We ran r2SCAN+rVV10 on orthorhombic CuSr$_2$Ba [Cmcm, no. 63] and found that its E$_{hull}$ is 90 meV per atom, its E$_{coh}$ is 2.50 eV/atom and its theoretical density is 3.65 g/cm³.
When amorphous HfO$_2$–TiO$_2$–Al$_2$O$_3$–ZrO$_2$ (74.3 mol% HfO$_2$, 14.7 mol% TiO$_2$, 4.7 mol% Al$_2$O$_3$, 6.3 mol% ZrO$_2$) is calculated with r2SCAN+rVV10 (remark: a learned potential made the glass), the mass per unit volume is 8.08 g/cm³.